Computed values

Compound	Space group	System	Method	Result
V₂Co₃Ga₃	Immm, no. 71	-	DFT (r2SCAN)	elastic constant (C11) 235 GPa; elastic constant (C12) 113 GPa; elastic constant (C13) 119 GPa; elastic constant (C22) 305 GPa; elastic constant (C23) 68.9 GPa; elastic constant (C33) 324 GPa
CsTlIn₂ICl₃	Pm, no. 6	on the lattice of RbTlIn2ICl3	DFT (PBEsol)	mean distance to the nearest neighbour 2.964 Å; mean distance from the Cs site to its 6 nearest neighbours 3.442 Å